Formula, Space group, System, Theory, Result
Hg3ZnS4, R3m, -, PBEsol, lowest optical phonon frequency at Γ (imaginary shown as negative) 21.80 cm-1
Sn4Pb, I4/m, -, PET-OMat-S (machine-learned potential), lowest optical phonon frequency at Γ (imaginary shown as negative) 39.06 cm-1
Ni2AuAl, P4/mmm, on the lattice of Ni2AuGa, r2SCAN, lowest optical phonon frequency at Γ (imaginary shown as negative) 115.5 cm-1
Co2O3, Ia-3, -, MACE-MPA-0 (machine-learned potential), lowest optical phonon frequency at Γ (imaginary shown as negative) 94.09 cm-1
L21 InPd2Mn, -, at 10 GPa, LDA, lowest optical phonon frequency at Γ (imaginary shown as negative) 144.9 cm-1
Mg2SrAs2, P-3m1, +1.5% uniaxial strain along [0001], PBEsol, "lowest optical phonon frequency at Γ (imaginary shown as negative) 105.0 cm-1; mean phonon thermal conductivity κ_ph at a temperature of 300 K 6.676 W/m·K; κ_L perpendicular to c at 300 K 6.807 W/m·K; c-axis phonon thermal conductivity κ_ph at T = 300 K 6.415 W/m·K; κ_l,avg (300 K, no isotope scattering) 6.753 W/m·K"
ZnAg2SiSe4, I-4, -, LDA, lowest optical phonon frequency at Γ (imaginary shown as negative) 23.51 cm-1
AlB2N3, P-4m2, -, PBEsol, lowest optical phonon frequency at Γ (imaginary shown as negative) 189.2 cm-1
Mg2AsN3, Cmc21, -, PET-OMat-S (machine-learned potential), lowest optical phonon frequency at Γ (imaginary shown as negative) 176.8 cm-1
ordered AlAs0.5Sb0.5, P-4m2, -2.4% biaxial strain in the (001) plane, HSE06, lowest optical phonon frequency at Γ (imaginary shown as negative) 82.31 cm-1
ordered Ti0.75Hf0.25C, Cmmm, -, MACE-MPA-0 (machine-learned potential), lowest optical phonon frequency at Γ (imaginary shown as negative) 176.4 cm-1
InCdTlI2Br4, C2, -, r²SCAN+D3(BJ)-ATM, lowest optical phonon frequency at Γ (imaginary shown as negative) 26.37 cm-1; mean electronic dielectric constant ε_∞ 4.163; polarization-averaged long-wavelength refractive index 2.040
CaO2, Cmcm, on the lattice of SrO2, r2SCAN, lowest optical phonon frequency at Γ (imaginary shown as negative) 74.23 cm-1
Zr2Hf4Mg3, P-1, at 3 GPa, PET-MAD-S 1.6 (machine-learned potential), lowest optical phonon frequency at Γ (imaginary shown as negative) 75.07 cm-1
Co2AlNi2, C2/m, -, SevenNet-0 (machine-learned potential), lowest optical phonon frequency at Γ (imaginary shown as negative) 160.9 cm-1
ZnBa2SeO6, Fm-3m, -, MACE-MPA-0+D3(BJ) (machine-learned potential), lowest optical phonon frequency at Γ (imaginary shown as negative) 120.5 cm-1